DFT results

crystal & space group & theory & result \\
\hline
CuF$_3$ & Im-3 & r2SCAN & mean on-site interatomic force constant (IFC) for Cu 381 N/m; mean on-site interatomic force constant (IFC) for F 138 N/m \\
VNb$_3$S$_6$ & P6$_3$22 & r2SCAN & mean on-site interatomic force constant (IFC) for Nb 325 N/m; mean on-site interatomic force constant (IFC) for V 171 N/m; mean on-site interatomic force constant (IFC) for S 193 N/m \\
YCu$_3$O$_6$H$_6$Cl$_3$ & P-3m1 & r2SCAN & mean on-site interatomic force constant (IFC) for Y 174 N/m; mean on-site interatomic force constant (IFC) for Cu 212 N/m; mean on-site interatomic force constant (IFC) for O 398 N/m; mean on-site interatomic force constant (IFC) for H 261 N/m; mean on-site interatomic force constant (IFC) for Cl 43 N/m \\
ordered Mg$_{0.125}$Zn$_{0.875}$O & Cm & r2SCAN & mean on-site interatomic force constant (IFC) for Mg 216 N/m; mean on-site interatomic force constant (IFC) for Zn 177 N/m; mean on-site interatomic force constant (IFC) for O 205 N/m \\